DFT results

compound, space group, functional, remark, result
TaCoGe, Pnma, r2SCAN + spin-orbit coupling, "The undoped crystal's own electrons and holes change the coefficient by 10 μV/K or more up to 10²¹ per cm³ at 300 K, up to 10²¹ at 600 K and up to 10²¹ at 900 K, and the second set's often at heavier doping and lower temperature too. Those values, of which some even have their sign reversed, hang on the overlap, and on giving electrons and holes the same relaxation time. HSE06 gives these bands no gap", "c-axis Seebeck coefficient αc (undoped, T = 300 K) -3 uV/K; c-axis Seebeck coefficient αc (undoped, T = 600 K) -12 uV/K; c-axis Seebeck coefficient αc (undoped, T = 900 K) -12 uV/K"
LiYbSb, Pnma, r2SCAN + spin-orbit coupling, "The undoped crystal's own electrons and holes change the coefficient by 10 μV/K or more up to 10²¹ per cm³ at 300 K, up to 10²¹ at 600 K and up to 10²¹ at 900 K, and the second set's often at heavier doping and lower temperature too. Those values, of which some even have their sign reversed, hang on the overlap, and on giving electrons and holes the same relaxation time. r2SCAN can close a real gap; The holes are so heavy that they may hop rather than move in bands, which the calculation assumes", thermoelectric power of the undoped crystal parallel to the a axis at 300 K -66 uV/K; thermoelectric power of the undoped crystal parallel to the a axis at 600 K -79 uV/K; thermoelectric power of the undoped crystal parallel to the a axis at 900 K -79 uV/K; Seebeck coefficient Sb of the undoped material at 300 K -88 uV/K; Seebeck coefficient Sb of the undoped material at 600 K -81 uV/K; Seebeck coefficient Sb of the undoped material at 900 K -73 uV/K
Ba2PtO3, Immm, r2SCAN + spin-orbit coupling, "The undoped crystal's own electrons and holes change the coefficient by 10 μV/K or more up to 10¹⁸ per cm³ at 300 K, up to 10²⁰ at 600 K and up to 10²⁰ at 900 K, and the second set's often at heavier doping and lower temperature too. Those values, of which some even have their sign reversed, hang on the gap, and on giving electrons and holes the same relaxation time. r2SCAN usually makes a gap too narrow. HSE06 gives these bands a gap of 1.71 eV", intrinsic S at 300 K -470 uV/K; intrinsic S at 600 K -296 uV/K; intrinsic S at 900 K -229 uV/K
CaGa2P2, P63/mmc, HSE06 + spin-orbit coupling, -, "thermoelectric power of the undoped crystal parallel to the a axis at 600 K -367 uV/K; thermoelectric power of the undoped crystal parallel to the a axis at 900 K -303 uV/K; c-axis Seebeck coefficient αc (undoped, T = 600 K) 604 uV/K; c-axis Seebeck coefficient αc (undoped, T = 900 K) 417 uV/K"